First-principles data

We ran DFT-r2SCAN on trigonal barium strontium gallium silicide (BaSrGa₂Si₂) [P3̄m1, trigonal] and found that its conventional cell volume is 151.7 Å³ and its number of formula units Z is 1. When monoclinic rubidium molybdenum chloride (RbMoCl₃) [C2/c, monoclinic] is calculated with r²SCAN+U+rVV10, the conventional cell volume is 575.0 Å³ and the number of formula units Z is 4. When orthorhombic Sn₄PbS₂Se₃ [Imm2, orthorhombic] is calculated with DFT (LDA), the conventional cell volume is 498.5 Å³ and the number of atoms in the cell is 20. When triclinic Mn₄Al₁₁ is calculated with DFT-r2SCAN, the conventional cell volume (Z = 1) is 213.5 Å³. We ran r²SCAN+rVV10 on cubic intermetallic GdRh₂ [Fd3̄m, cubic] and found that its conventional cell volume is 420.5 Å³, its number of formula units Z is 8 and its volume per atom is 17.52 Å³. We ran DFT-r2SCAN on tetragonal In₄SiCS₂ [I4̄2m, tetragonal] and found that its conventional cell volume (Z = 2) is 380.8 Å³. We ran DFT-r2SCAN on AcB2O4Br [P-1] and found that its conventional cell volume (Z = 2) is 240.5 Å³ and its volume per atom is 15.03 Å³. We ran rev-vdW-DF2 on CCl4 [I-43m] and found that its conventional cell volume is 272.3 Å³ and its number of formula units Z is 2. When tetragonal intermetallic Ru₂PtCuAl₂ [P4/mmm, tetragonal] is calculated with PET-MAD-S 1.6 (machine-learned potential), the conventional cell volume (Z = 1) is 80.56 Å³. When tetragonal intermetallic TiMoRu₃Co₃ [P4mm, tetragonal] is calculated with DFT-PBEsol, the conventional cell volume (8 atoms) is 99.86 Å³. When triclinic Ti₂Co₃NiSi₃Ge [P1, triclinic] is calculated with PET-OMat-S (machine-learned potential), the conventional cell volume is 131.6 Å³, the number of formula units Z is 1 and the volume per atom is 13.16 Å³. When tetragonal manganese palladium antimonide (MnPd₅Sb) [P4/mmm, tetragonal] is calculated with DFT-PBEsol, the conventional cell volume is 113.3 Å³ and the number of formula units Z is 1.